First-principles data

Calculations on ordered W₀.₆₂₅Mo₀.₃₇₅ (#123) with r2SCAN yield a conventional cell volume of 126.4 Å³, a number of atoms in the cell of 8 and a volume per atom of 15.80 Å³.